Q: What does r2SCAN give for V12Al3C8 (No. 193)?
A: The Im ε_inter at ħω = 3 eV is 15 and the Im ε_inter at ħω = 5 eV is 14.